We ran MS2 on cubic CrNb (Pm-3m, no. 221) and found that its unit cell volume (2 atoms) is 29.20 Å³.
When cubic Ra₂InNbO₆ (Fm-3m, no. 225) is calculated with DFT-r2SCAN, the volume of the conventional unit cell (40 atoms) is 592.4 Å³.
When rhombohedral Y₂Pd₃Au₃ (R32, no. 155) is calculated with DFT-r2SCAN, the unit-cell volume (hexagonal axes, 24 atoms) is 457.2 Å³.
We ran DFT (LDA) on monoclinic NaAgAl₂S₂Te₂ (C2, no. 5) and found that its volume of the unit cell is 395.6 Å³ and its number of formula units Z is 2.
When BaCoInO4 (Pna21) is calculated with r²SCAN+U, the unit-cell volume is 465.9 Å³ and the number of atoms in the cell is 28.
When orthorhombic Zn₂FeScO₅ (Pnnm, no. 58) is calculated with r²SCAN+U, the unit cell volume is 418.3 Å³ and the number of formula units Z is 4.
We ran DFT-r2SCAN on tetragonal VMoC₂ (P4/mmm, no. 123) and found that its unit-cell volume (4 atoms) is 38.89 Å³.
When orthorhombic TiSe₂ (Pnma, no. 62) is calculated with rev-vdW-DF2, the unit cell volume is 264.6 Å³ and the number of atoms in the cell is 12.